According to DFT-r2SCAN, a (1 0 0) slab of cubic MgTiIrAl (F-43m) (terminated by half a plane of TiAl, with MgIr beneath) has a mean surface energy of 1.93 J/m² and a mean tensile surface stress averaged over directions of 2.5 N/m.

At the r2SCAN+rVV10 level, monoclinic C10H14Cu2I2N4Se2 (P2_1/c) shows a computed least direct gap of 2.59 eV and a computed band gap with spin-orbit coupling of 2.51 eV.

At the DFT-r2SCAN level, MnP-type zirconium monotelluride (Pnma) (600 K) (remark: metallic, and in good metals electrons carry most of the heat; by r2SCAN, their part is 9.1 W/(m K) at 300 K; the lattice part leaves out scattering by electrons, so may be too high) shows a lattice thermal conductivity (a) of 4.1 W/(m K), a lattice thermal conductivity (b) of 3.5 W/(m K) and a lattice thermal conductivity (c) of 2.9 W/(m K).

According to PET-MAD-S 1.6 (machine-learned potential), Sr2PtPd3 (R-3m) has a lowest optical phonon at the zone centre (negative if imaginary) of 79.46 cm⁻¹.

At the r2SCAN+U+rVV10 level, monoclinic FeHfCl6 (C2/c) shows a net magnetic moment of 0.00 μB per atom.

At the r2SCAN+U level, monoclinic BaMgWF7 (P2_1/c) shows an electron mass (at 11° from a) of 0.52 m_e, an electron mass (along b) of 0.54 m_e and an electron mass (at 11° from the normal to the ab plane) of 0.58 m_e.

According to r2SCAN+rVV10, melt-quenched amorphous Zr0.58Ta0.36Ti0.06Ox (remark: a learned potential made the glass; this method failed its lab check; its conductivities tend to be low) has a Allen-Feldman thermal conductivity (600 K) of 1.04 W/(m K).

According to r2SCAN+rVV10, hexagonal CsTbS2 (P6_3/mmc) has a shear modulus of 28.3 GPa, a Young's modulus of 70.8 GPa, a Poisson ratio of 0.25, a density of 5.14 g/cm³, a hydrostatic bulk modulus of 47.6 GPa and a universal anisotropy index of 0.02.

According to DFT-r2SCAN, Sc2Ta4In3C3 (C2/c) has a mean Bader basin volume (Sc) of 10.4 Å³, a mean Bader basin volume (Ta) of 15.2 Å³, a mean Bader basin volume (In) of 25.1 Å³ and a mean Bader basin volume (C) of 12.8 Å³.

According to r2SCAN+rVV10, monoclinic MgCdSe2 (Pc) (remark: without LO-TO splitting) has a highest zone-center phonon frequency of 318 cm⁻¹.

According to DFT-r2SCAN, tetragonal Ba3Au2In (P4/mmm) has a states at the Fermi level of 0.76 per eV per atom.

At the DFT-r2SCAN level, orthorhombic Lu7YO12 (I2_12_12_1) shows a rms displacement along one axis at 0 K (Lu) of 0.029 Å, a rms displacement along one axis at 0 K (Y) of 0.033 Å and a rms displacement along one axis at 0 K (O) of 0.053 Å.

At the r2SCAN+rVV10 shifted to the HSE06 gap level, C22H16Cl4CuS18 (P-1) shows a computed onset above band gap of 0.00 eV, an onset of direct absorption at 10 per μm of 0.85 eV, a direct absorption at 589 nm of 5.4 per μm and an efficiency of an ideal solar cell 0.5 μm thick by direct absorption of 25.4 %.

According to DFT-PBEsol, monoclinic Rb2Cd2SSe2 (C2/m) has a lowest optical phonon at the zone centre (negative if imaginary) of 27.39 cm⁻¹.

At the DFT-r2SCAN level, trigonal SrZn2As2 (P-3m1) shows a field gradient Vzz (Sr) of -1.10 ×10²¹ V/m², a field gradient's asymmetry (Sr) of 0.00, a quadrupole coupling size (Sr) of 8.14 MHz, a highest NQR line (Sr) of 1.36 MHz, a field gradient Vzz (Zn) of 0.85 ×10²¹ V/m² and a field gradient's asymmetry (Zn) of 0.00.

At the revTPSS level, monoclinic Sn3Ge2 (Cm) (shear strain of +3.6% between the [100] and [010] directions) shows a density of states within about 0.2 eV of the Fermi level of 0.432 states/eV per atom, an energy relative to the unstrained cell of 2.245 meV/atom and a shear stress of 0.807 GPa.

At the DFT-r2SCAN level, DyNi4B (P6/mmm) shows an electron phonon coupling lambda of 0.23, a three lowest branches share of lambda of 16 %, a superconducting temperature without 4f moments of 0.00 K, a superconducting temperature anisotropic without 4f moments of 0.00 K, a Sommerfeld coefficient with phonon enhancement of 6.2 mJ/(K² mol of formula units) and a states of both spins at Fermi level of 0.36 per eV per atom.

According to r2SCAN+rVV10, orthorhombic SrYAgTeSe2 (Cmcm) has an electron density of states mass of 1.1 m_e, an effective density of conduction states at 300 K of 3e+19 per cm³, a distance to the next conduction band of 0.11 eV, a hole mass of 0.55 m_e, a hole density of states mass of 1.2 m_e and an effective density of valence states at 300 K of 3.3e+19 per cm³.

According to RPA, 1T-tin diselenide (P-3m1) (r2SCAN+rVV10 optimized structure) has a cohesive energy of 3.12 eV per atom. In experiments on SnSe2 (P-3m1), the cohesive energy is 3.03 eV per atom (heats of formation).

According to r2SCAN+rVV10, monoclinic K2CaNpTe4 (P2/m) has an electron mass (along b) of 6.2 m_e and an electron mass (at 4° from a) of 6.5 m_e.

According to MACE-MPA-0 (machine-learned potential), trigonal Mg3Cd3Se5Te (P3m1) (uniaxially strained by -2.4% along [0001], zero transverse strain) has a lowest optical phonon at the zone centre (negative if imaginary) of 22.80 cm⁻¹.

At the Boltzmann equation in r2SCAN+U+rVV10 level, trigonal HfVCl6 (P-31c) shows a share of the lattice thermal conductivity that is tunnelling between modes at 300 K by the Boltzmann equation in r2SCAN+U of 4.89 % and a mean width of the phonons, as a share of their frequency, in r2SCAN+U with dispersion forces at 300 K of 1.6 %.

According to band alignment in G0W0 (on r2SCAN's bands), a (01-12) slab of rhombohedral Ba2SrTeO6 (R-3) (remark: from the mean of two faces 0.7 eV apart; about 1.3 eV less on a face of like energy) has a surface ionisation energy by G0W0 at the most stable face of 6.26 eV and a surface electron affinity by G0W0 of 0.11 eV.

At the HISS level, tetragonal Mg4ScZn5 (P4/mmm) (remark: doubtful) shows a density of states within about 0.2 eV of the Fermi level of 0.284 states/eV per atom.